We ran r²SCAN on LiZn2VMoO8 (space group R3) and found that its cell volume V (hexagonal axes, 117 atoms) is 1730 Å³.
We ran SevenNet-l3i5 (machine-learned potential) on Cs2CuPbF6 (space group Fm-3m) and found that its cell volume V is 749.7 Å³ and its number of formula units Z is 4.
We ran HSE on NbVRuC (space group P-6m2) and found that its cell volume V is 98.57 Å³, its number of formula units Z is 2 and its volume per atom is 12.32 Å³.
When layered alpha-LiAlO2 is calculated with AM05, the cell volume V (hexagonal axes) is 97.66 Å³ and the number of atoms in the cell is 12.
When Zr2NiGa3 (space group Cm) is calculated with r²SCAN, the cell volume V is 199.0 Å³ and the number of atoms in the cell is 12.
When In2Ga2P3As (space group R3m) is calculated with PET-OMAD-S (machine-learned potential), the cell volume V (hexagonal axes) is 561.4 Å³ and the number of atoms in the cell is 24.
When MoAsP (space group Pca21) is calculated with GGA-PBEsol, the cell volume V is 372.2 Å³ and the number of atoms in the cell is 24.
When BiSb3Se4Te2 (space group Cm) is calculated with rVV10, the cell volume V is 611.3 Å³ and the number of formula units Z is 2.
When TiAl2 (space group I41/amd) is calculated with r²SCAN, the cell volume V (24 atoms) is 376.8 Å³ and the volume per atom is 15.70 Å³.
When Nb6MoPd (space group Cmmm) is calculated with GGA-PBEsol, the cell volume V is 269.4 Å³, the number of formula units Z is 2 and the volume per atom is 16.84 Å³.
We ran MACE-MPA-0 (machine-learned potential) on Mn3IrRhSe8 (space group Cm) (remark: not the ground state) and found that its cell volume V (26 atoms) is 582.9 Å³.
We ran CHGNet 0.3.0 (machine-learned potential) on Ti4H5 (space group P-42m) and found that its cell volume V (9 atoms) is 81.66 Å³.
We ran LDA on Rb2BiAsO6 (space group Fm-3m) and found that its cell volume V is 542.1 Å³ and its number of formula units Z is 4.
When Hf2TcAl (space group Fm-3m) is calculated with r²SCAN, the cell volume V is 287.5 Å³ and the number of atoms in the cell is 16.
We ran r²SCAN on YNi2Ge2 (space group I4/mmm) and found that its cell volume V is 159.0 Å³ and its number of formula units Z is 2.
We ran HSE on Rb2Cs2Zn4AsP3 (space group Cm) and found that its cell volume V is 678.4 Å³, its number of formula units Z is 2 and its volume per atom is 28.27 Å³.
When Au5InAl4 (space group P4/mmm) is calculated with GGA-PBEsol, the cell volume V is 169.6 Å³ and the number of formula units Z is 1.
We ran r²SCAN on NaInPb6 (space group Fm-3m) and found that its cell volume V is 953.9 Å³ and its number of formula units Z is 4.
We ran r²SCAN on Th2CuB10 (space group Pbam) and found that its cell volume V is 267.5 Å³ and its number of formula units Z is 2.
We ran r2SCAN+rVV10 on KAgIn2S4 (space group Pma2) and found that its cell volume V (Z = 2) is 448.3 Å³.
We ran r²SCAN on Cs2KBr3 (space group P-3m1) and found that its cell volume V (6 atoms) is 265.9 Å³.
We ran r2SCAN+D3(BJ) on SnO (space group Pmn21) and found that its cell volume V is 76.68 Å³ and its number of formula units Z is 2.
When alpha-Si3N4 is calculated with PW91, the cell volume V (28 atoms) is 302.3 Å³ and the volume per atom is 10.80 Å³.
We ran GFN1-xTB (tight binding) on InGaAl4P6 (space group P1) and found that its cell volume V is 267.7 Å³ and its number of atoms in the cell is 12.
When Chevrel Mo3Se4 is calculated with r2SCAN+rVV10, the cell volume V (hexagonal axes) is 897.5 Å³ and the number of atoms in the cell is 42.
We ran r2SCAN+rVV10 on Na2GeBr4 (space group Cmmm) and found that its cell volume V (14 atoms) is 397.6 Å³ and its volume per atom is 28.40 Å³.
We ran r²SCAN on In3WN5 (space group P21) and found that its cell volume V is 589.7 Å³, its number of formula units Z is 4 and its volume per atom is 16.38 Å³.
We ran MACE-MPA-0 (machine-learned potential) on TiMo5Sb2 (space group P-4m2) and found that its cell volume V (Z = 1) is 132.5 Å³.
When Sr2AgAl (space group Amm2) is calculated with GGA-PBEsol, the cell volume V is 252.3 Å³ and the number of atoms in the cell is 8.
When RhGe (space group P63/mmc) is calculated with r²SCAN, the cell volume V is 63.16 Å³ and the number of atoms in the cell is 4.
We ran r²SCAN on CsAsF4 (space group P21) and found that its cell volume V is 251.0 Å³ and its number of formula units Z is 2.
When LaAuSi (space group I-4m2) is calculated with r²SCAN, the cell volume V is 281.5 Å³ and the number of formula units Z is 4.